Calculated properties

[r2SCAN+D3(BJ)] CdGa₂Te₄ (space group R3̄m): frequency of the lowest Γ-point optical mode (negative values denote imaginary frequencies) = 16.43 cm-1
[r²SCAN] Sc₇Zr₃ (space group C2/m): number of electrons in occupied 3d states per Sc atom = 1.8, occupied Sc 3d band center relative to the Fermi level = -0.95 eV, number of electrons in occupied 4d states per Zr atom = 3.3, occupied Zr 4d band center relative to the Fermi level = -1.00 eV
[r²SCAN] Ta4GeC2 (space group Cmcm): Im ε_inter at ħω = 3 eV = 15, Im ε_inter at ħω = 5 eV = 11
[r²SCAN] BaIn2 (space group Imma), (011) surface, ending in Ba over In: directionally averaged tensile surface stress = 0.8 N/m
[r²SCAN] Fe3Co4Si (space group I4/mmm): exothermicity of reaction with solid S = 0.87 eV per S atom, first-step mass gain due to S uptake = 29.7 %
[r2SCAN shifted to the HSE06 gap] AtLi₂Na₃O₆ (space group C2/m): refractive index extrapolated to infinite wavelength = 1.85, electronic contribution to the dielectric constant = 3.41, n(589 nm) = 1.91, long-wavelength birefringence = 0.053, birefringence (λ = 589 nm) = 0.065, V_d = 16
[r²SCAN] B₁₀Co₁₈Fe₇₂ amorphous alloy (remark: a learned potential made the glass): mass density = 7.69 g/cm³
[r²SCAN] rock-salt BaO (space group Fm3̄m), barium–oxygen anti-site defect pair, charge: 0 (remark: ends as another defect, in which an exchanged atom lies far from the site that it was given): antisite pair formation energy (nearby sites) = 9.52 eV
[r²SCAN] Al₃CrGe₂Y₃ (space group P6̄2m): bulk modulus = 87 GPa
[r2SCAN with HSE06 band edges] stannite CuZn2InS4 (space group I-42m), In vacancy, in the growth that favours it most: formation energy at the VBM for charge state +3 = 2.69 eV, formation energy at the VBM for charge state +2 = 2.30 eV, formation energy at the VBM for charge state 0 = 2.61 eV, formation energy at the VBM for charge state -1 = 2.93 eV, formation energy at the VBM for charge state -2 = 4.19 eV, formation energy at the VBM for charge state -3 = 5.93 eV
[HSE] In₂O₅Sn (space group Cmcm), Al-for-Sn substitution (Al_Sn) (remark: further charges may be stable): transition level ε(+/-) measured from the VBM = 1.47 eV, transition level ε(+/-) measured down from the CBM = 1.46 eV
[r²SCAN] GaNbY (space group P4/nmm): single-crystal elastic constant C11 = 128 GPa, single-crystal elastic constant C12 = 113 GPa, single-crystal elastic constant C13 = 44.9 GPa, single-crystal elastic constant C33 = 141 GPa, single-crystal elastic constant C44 = 55.3 GPa, single-crystal elastic constant C66 = 82.3 GPa
[OFR2] HgInGa4Se8 (space group P-42m), +0.5% biaxial strain in the (001) plane: calculated bandgap = 0.00 eV
[r²SCAN] Cl₂Eu₃O₆Se₂ (space group C2): formation energy from the elements = -2.20 eV/atom
[r²SCAN] ZnSe (space group R3m), at 300 K: median mean free path of heat-carrying phonons = 120 nm, median speed of heat-carrying phonons = 2.2 km/s, thermal-conductivity-weighted median phonon lifetime = 44 ps
[r2SCAN with spin–orbit coupling] As₂Ca₃O₈ (space group R3̄m), mobile electrons: Seebeck coefficient S at T = 300 K and doping concentration 1e+18 cm⁻³ = -390 uV/K, Seebeck coefficient S at T = 300 K and doping concentration 1e+19 cm⁻³ = -201 uV/K, Seebeck coefficient S at T = 300 K and doping concentration 1e+20 cm⁻³ = -63 uV/K
[r2SCAN+rVV10] PdGeTe3 (space group C2/m): formation energy from the elements = -0.15 eV/atom
[r²SCAN] Au₆CaY₂ (space group P6/mmm): volume = 21.9 A^3/atom
[r²SCAN] CoFe₂Ga(100) slab (space group F4̄3m), terminated by FeCo over FeGa: WF = 3.82 eV
[r2SCAN+rVV10] rhombohedral CdCN₂(011̄2) grown on PbFCl-type LaSF(001): work of separation W_sep = 0.60 J m⁻², minimum distance across the interface d_min = 2.52 Å, interfacial dipole shift = -0.70 eV
[r²SCAN] In₂Ir(011) slab (space group Fddd), terminated by In over Ir: directionally averaged tensile surface stress = 1.5 N/m
[r2SCAN+U] Lu₂NiO₄ (space group P1̄): ρ = 9.01 g/cm³, energy above the convex hull of competing phases = 88 meV per atom
[r²SCAN] CuGaMg₆ (space group I4/mmm): absolute value of eQV_zz/h at the gallium nucleus = 1.74 MHz, highest nuclear quadrupole resonance frequency of gallium = 0.870 MHz
[r²SCAN] PdSn₂Sr (space group Cmcm): free-carrier plasma energy without interband screening = 4.75 eV, minimum unscreened ħω_p over polarizations = 3.90 eV, lowest plasmon excitation energy = 11.78 eV, LSPR quality factor −ε′/ε″ (λ = 633 nm) = 0.15, solar absorptivity of the opaque material = 45 %, daylight transmission at 10 nm thickness = 38 %
[optPBE-vdW] As₂CuZr₆(101̄0) slab (space group P6̄2m), 12.8 Å thick film: WF = 3.82 eV
[r²SCAN] InSc₂Sn₃ (space group I4₁/amd): Im ε_inter at ħω = 0.5 eV = 76, Im ε_inter at ħω = 0.75 eV = 55, Im ε_inter at ħω = 1 eV = 55, Im ε_inter at ħω = 1.25 eV = 39, Im ε_inter at ħω = 1.5 eV = 28, Im ε_inter at ħω = 2 eV = 22
[r²SCAN] B₂Ru₃U (space group P6/mmm): free-carrier plasma energy without interband screening = 3.35 eV, minimum unscreened ħω_p over polarizations = 3.00 eV, lowest plasmon excitation energy = 15.97 eV, solar absorptivity of the opaque material = 42 %, daylight transmission at 10 nm thickness = 16 %, hyperbolic bandwidth = 0.00 eV
[r²SCAN] LuScO3 (space group P63cm), at 600 K: median mean free path of heat-carrying phonons = 27 nm, median speed of heat-carrying phonons = 3.0 km/s, thermal-conductivity-weighted median phonon lifetime = 9.5 ps
[HISS] As₇Ga₆In (space group R3), with the lattice vectors of InGa₆P₇: calculated bandgap = 2.12 eV
[r2SCAN+rVV10] BBa₂Cl₁₇Zr₆ (space group I4/m): vib. free energy (50 K) = 35 meV per atom, vib. free energy (100 K) = 31 meV per atom, vib. free energy (200 K) = 13 meV per atom, vib. free energy (298 K) = -16 meV per atom, vib. free energy (600 K) = -147 meV per atom, vib. free energy (1000 K) = -379 meV per atom
[r2SCAN+rVV10] Cc Cu2SnS3(010) on F-43m ZnS(110): work of separation W_sep = 1.31 J m⁻², minimum distance across the interface d_min = 2.29 Å, interfacial dipole shift = 0.359 eV
[r2SCAN+rVV10] tetragonal FePt(001) grown on β-ThCl₄(001): minimum distance across the interface d_min = 2.44 Å, interfacial dipole shift = 0.33 eV